DFT results

Q: What does PET-OMat-S (machine-learned potential) give for CNNbRu (space group R3m)?
A: The cell volume V (hexagonal axes) is 131.1 Å³ and the number of formula units Z is 3.

Task: estimate the r2SCAN result for AsGe4Sb3Sr2 (space group Cm).
Answer: cell volume V (20 atoms) 550.6 Å³

Q: What does PET-OMat-S (machine-learned potential) give for NiSiV (space group F-43m)?
A: The cell volume V (12 atoms) is 163.6 Å³ and the volume per atom is 13.64 Å³.

Q: What does PBEsol give for BiF9Fe2 (space group P321) (remark: not the ground state)?
A: The cell volume V (Z = 1) is 173.7 Å³ and the volume per atom is 14.47 Å³.

Q: What does r²SCAN+U give for CrF4KO (space group I4)?
A: The cell volume V is 274.8 Å³ and the number of atoms in the cell is 14.

Q: What does SevenNet-0 (machine-learned potential) give for Pt3SrZn2 (space group P6/mmm)?
A: The cell volume V (Z = 1) is 112.4 Å³.

Q: What does r2SCAN give for BiCa2Na3O6 (space group Fddd)?
A: The cell volume V (96 atoms) is 1281 Å³ and the volume per atom is 13.34 Å³.

Q: What does PET-OMAD-S (machine-learned potential) give for BaPb3 (space group R-3m)?
A: The cell volume V (hexagonal axes) is 1176 Å³ and the number of formula units Z is 9.

Q: What does MACE-MPA-0 (machine-learned potential) give for N3Nb2Ta (space group P-3m1)?
A: The cell volume V is 66.31 Å³, the number of atoms in the cell is 6 and the volume per atom is 11.05 Å³.

Task: estimate the r2SCAN result for Ti3GeO8 (space group Pmmm).
Answer: cell volume V (12 atoms) 121.8 Å³

Task: estimate the HSE06 result for Al5IrNi3Ru (space group Cm).
Answer: cell volume V 267.6 Å³, number of formula units Z 2 and volume per atom 13.38 Å³

Task: estimate the PBEsol result for CdMgO5Zn3 (space group P1).
Answer: cell volume V 126.1 Å³ and number of atoms in the cell 10

Q: What does r2SCAN give for Ba2Cu2Te (space group R-3m)?
A: The cell volume V (hexagonal axes) is 479.5 Å³ and the number of atoms in the cell is 15.

Task: estimate the SevenNet-l3i5 (machine-learned potential) result for Br6CdInRb (space group P312).
Answer: cell volume V 348.8 Å³ and number of formula units Z 1

Task: estimate the r²SCAN+rVV10 result for BiCr3S6 (space group C2/m).
Answer: cell volume V 410.4 Å³, number of atoms in the cell 20 and volume per atom 20.52 Å³

Q: What does r2SCAN give for Ba3MgO9Sb2 (space group P63/mmc)?
A: The cell volume V is 429.9 Å³ and the number of atoms in the cell is 30.